DFT results

IrSn2 (space group Fm-3m), 300 K; r2SCAN meta-GGA; ω at 50% κph accumulation 65 cm⁻¹; ω at 90% κph accumulation 136 cm⁻¹